Compound; Symmetry; Functional; Largest atomic moment [μB]; Magnetisation [T]
orthorhombic ordered Ba0.5Sr0.5NpO3; Cmmm, #65; r²SCAN; 2.57; 0.00